KFeAlH6 [P312], reaction: release_H2 by the RPA on a reaction (on r2SCAN's orbitals) → ΔE_RPA for H2 evolution 0.11 eV per molecule